Calculations on ZrSiAs [Pnma] with r2SCAN meta-GGA yield an unscreened free-carrier plasma energy ħω_p of 3.41 eV, a smallest principal Drude plasma energy ħω_p of 2.42 eV, an energy of the lowest plasmon mode of 18.55 eV, a solar absorptance of an opaque sample of 53 %, a luminous transmittance of a 10 nm thick film of 24 % and a hyperbolic bandwidth of 0.00 eV.
With r2SCAN meta-GGA, we obtain for HoPaN₂Se [No. 107] (remark: 4f levels left out) an energy above the convex hull of 0.0 meV/atom and a crystallographic density Dx of 9.18 g/cc.
Calculations on a vanadium atom occupying a copper lattice site in ordered CuGaTe₁.₅S₀.₅ [No. 5] (optimal growth conditions for forming the defect) with r2SCAN+rVV10 with HSE06 band edges yield a formation energy (charge +2, Fermi level at VBM) of 0.98 eV, a formation energy (charge +1, Fermi level at VBM) of 1.09 eV, a formation energy (charge 0, Fermi level at VBM) of 2.28 eV, a formation energy (charge -1, Fermi level at VBM) of 3.87 eV, a formation energy (charge -2, Fermi level at VBM) of 5.21 eV and a formation energy (charge -3, Fermi level at VBM) of 7.23 eV.
Calculations on an aluminum atom occupying a zinc lattice site in ZnGa₂Se₄ (zinc selenogallate) [No. 111] with r2SCAN with HSE06 band edges yield a charge-state transition level (+/0) referenced to the VBM of 2.15 eV and a charge-state transition level (+/0) under the CBM of 0.02 eV.
Calculations on LiLaTh2N4 [Cmcm] with r2SCAN meta-GGA yield an average Bader volume of Li of 2.9 Å^3, an average Bader volume of La of 21.1 Å^3, an average Bader volume of Th of 18.8 Å^3 and an average Bader volume of N of 16.8 Å^3.
With r2SCAN+rVV10, we obtain for TlPbSeCl [R3m] an electron density-of-states effective mass of 1.1 m_0, a CB effective density of states at 300 K of 2.7e+19 cm^-3, a CB1–CB2 separation of 2.01 eV, an effective mass of holes of 0.40 m_0, a hole density-of-states effective mass of 0.39 m_0 and a valence-band effective DOS at 300 K of 6.2e+18 cm^-3.
Measurements on CdSe (hexagonal, P63mc) find a hole mass of 0.45 m_e (in the basal plane, 298 K). Measurements on CdSe (wurtzite, P63mc) find a hole mass of 1.1 m_e (along c, A valence band). Calculations on CdSe (cadmium(II) selenide) [No. 136] with r2SCAN+rVV10 yield an ab-plane hole mass of 1.3 m_0 and a hole effective mass along c of 1.2 m_0.
With r2SCAN meta-GGA, we obtain for KRhBeH₆ [No. 149] an energy above the convex hull of 43 meV/atom, a cohesive energy of 2.91 eV/atom and a crystallographic density Dx of 2.78 g/cc.
With r2SCAN meta-GGA, we obtain for Mg₃AgAu₁₂ [No. 123] (remark: metallic, and in good metals electrons carry most of the heat) a B/G of 5.13, a speed of longitudinal sound waves of 3.28 km s⁻¹, a speed of sound (transverse waves) of 1.29 km s⁻¹, a mean sound speed of 1.46 km s⁻¹, a Debye temperature of 168 K and a minimum lattice contribution to the thermal conductivity of 0.49 W m⁻¹ K⁻¹.
With r2SCAN meta-GGA, we obtain for PtAl₄Ge₅ [No. 63] (treated as non-magnetic) an E_form of -0.2 eV/atom.
Calculations on Co₆Ga₅Al [No. 65] with r2SCAN meta-GGA yield an average volume per atom of 12 Å3/atom.
With r2SCAN shifted to the HSE06 gap, we obtain for KCoMoS₃ [No. 11] a computed absorption onset relative to the band gap of 0.11 eV, a threshold energy for direct absorption of 10 per micrometer of 2.17 eV, a direct optical absorption coefficient α at λ = 589 nm of 3.7 per μm and an ideal solar cell efficiency for a 0.5 μm thick absorber with direct absorption only of 20.6 %.
With r2SCAN meta-GGA, we obtain for Sc₄Bi₂N [No. 139] an imaginary part of the dielectric constant due to interband transitions at 3 eV of 11 and an imaginary part of the dielectric constant due to interband transitions at 5 eV of 10.
With r2SCAN+U, we obtain for Li₄CoTiO₆ [No. 5] an effective hole mass 14° away from the [101] direction of 1.9 m_0, an effective hole mass 15° away from the [101̄] direction of 5.4 m_0 and a mh* (∥ b) of 5.5 m_0.
With r2SCAN meta-GGA, we obtain for LiGaRh₄O₈ [No. 216] an electron density-of-states effective mass of 1.2 m_0, a CB effective density of states at 300 K of 3.2e+19 cm^-3, a CB1–CB2 separation of 0.47 eV, an effective mass of holes of 4.4 m_0, a hole density-of-states effective mass of 12 m_0 and a valence-band effective DOS at 300 K of 1e+21 cm^-3.
Calculations on Cu₃Ni₄NbO₁₂ [No. 204] with r2SCAN+U yield a Ni quadrupolar coupling magnitude of 2.26 MHz, a highest ν_NQR(Ni) of 1.13 MHz, a zz component of the Nb electric-field-gradient tensor in its principal axis system of 0.00 ×10²¹ V/m², a zz component of the O electric-field-gradient tensor in its principal axis system of -5.93 ×10²¹ V/m², a η of the EFG at O of 0.85 and an O quadrupolar coupling magnitude of 3.67 MHz.
Calculations on ZnFeTi(PO4)3 [R3c] with r2SCAN+U (remark: without LO-TO splitting) yield a maximum zone-center phonon frequency (no LO-TO splitting) of 1235 cm⁻¹.
Calculations on Sc₃MgO [No. 63] with r2SCAN meta-GGA yield a zz component of the Mg electric-field-gradient tensor in its principal axis system of 1.29 ×10²¹ V/m², a η of the EFG at Mg of 0.74, a Mg quadrupolar coupling magnitude of 6.20 MHz, a highest ν_NQR(Mg) of 1.71 MHz, a zz component of the O electric-field-gradient tensor in its principal axis system of 0.69 ×10²¹ V/m² and a η of the EFG at O of 0.79.
With r2SCAN meta-GGA, we obtain for NiPdZnAl [No. 99] a zz component of the Ni electric-field-gradient tensor in its principal axis system of -0.04 ×10²¹ V/m², a zz component of the Pd electric-field-gradient tensor in its principal axis system of 1.44 ×10²¹ V/m², a η of the EFG at Pd of 0.00, a Pd quadrupolar coupling magnitude of 23.0 MHz, a highest ν_NQR(Pd) of 6.89 MHz and a zz component of the Zn electric-field-gradient tensor in its principal axis system of -0.62 ×10²¹ V/m².
Calculations on K₂Zn₃SiAs₄ [No. 21] with HSE06 hybrid DFT yield a computed band gap of 1.0 eV.
Calculations on a potassium atom occupying a rubidium lattice site in RbAuBr₄ (rubidium tetrabromoaurate(III)) [No. 14] (in equilibrium with the competing phases the host would decompose into) with r2SCAN+rVV10 with HSE06 band edges yield a formation energy (charge 0, Fermi level at VBM) of 0.02 eV.
Calculations on Cu2ZnSiSe2Te2 [C2] with MACE-MPA-0 (machine-learned potential) yield a B0 of 54 GPa.
With r2SCAN+rVV10, we obtain for the (101) facet of CsSH (cesium hydrogen sulfide) [No. 87] (terminated by H over CsS₂H) a computed surface electronic gap of 3.69 eV.
Calculations on BaBi₅ [No. 71] with r2SCAN+rVV10 yield a Ba 5d PDOS at EF (states/eV/Ba atom) of 0.35, a Bi 6s PDOS at EF (states/eV/Bi atom) of 0.048 and a Bi 6p PDOS at EF (states/eV/Bi atom) of 0.51.